monoclinic AgBO₂ (silver metaborate) [C2/m, #12] by r2SCAN => cell volume V 196.5 Å³, number of atoms in the cell 16
tetragonal MgBe(BH₄)₄ [P-4, #81] by r2SCAN+rVV10 => volume of the unit cell 156.2 Å³, number of formula units Z 1